Formula & Space group & Functional & Remark & Magnetic moment per formula unit [μB] \\
\hline
Zr2BeB3 & P-6m2 & r2SCAN meta-GGA & - & 0.00 \\
In$_2$CuMnS$_4$ & Pmm2 & DFT-LDA & another spin order may be lower & 4.17 \\